Simulation summary

In₄La₃Ge (I4/mcm, No. 140), (1 1 0) slab, top layer 2 In, then La
functional: r2SCAN meta-GGA
E_vac − EF: 3.96 eV

Nb5Sb4 (I4/m), (100) surface, ending in Sb over Nb
functional: r2SCAN meta-GGA
E_vac − EF: 4.94 eV

PdLaSb (P6₃/mmc, No. 194), (0001) slab, top layer a half layer of La, then PdSb
functional: r²SCAN+rVV10
E_vac − EF: 1.95 eV

ZnAg₄Sc₅ (P4/mmm, No. 123), (1 1 0) slab, top layer ZnAg4Sc5, then ZnAg4Sc5
functional: r2SCAN meta-GGA
E_vac − EF: 3.71 eV

IrRhY (Imma, No. 74), (1 0 1) slab, top layer a half layer of Y, then Ir
functional: r2SCAN meta-GGA
E_vac − EF: 3.70 eV

Al₃Ru (P4₂/mnm, No. 136), (1 1 1) slab
functional: r²SCAN+rVV10
E_vac − EF: 4.40 eV

Co₆LaSi₄ (P6̄m2, No. 187), (0001) slab, top layer LaCo₃Si, then Co₃Si₃
functional: r2SCAN meta-GGA
E_vac − EF: 3.51 eV

IrNb (Pmma, No. 51), (0 0 1) slab, 14.5 Å film
functional: DFT (PBEsol)
E_vac − EF: 4.46 eV

IrRhBaO₆ (P312, No. 149), (0001) slab, top layer a half layer of Ba, then 3 O
functional: r2SCAN meta-GGA
E_vac − EF: 2.97 eV

RbZr4S8 (R-3m), (0001) surface
functional: r2SCAN meta-GGA
E_vac − EF: 2.67 eV

PdSr₂Ba (Cmcm, No. 63), (0 0 1) slab, 20.7 Å film
functional: r²SCAN+SOC
E_vac − EF: 2.46 eV

Ir₂LaSi₂ (I4/mmm, No. 139), (1 0 1) slab, top layer Si, then Ir
functional: r2SCAN meta-GGA
E_vac − EF: 4.75 eV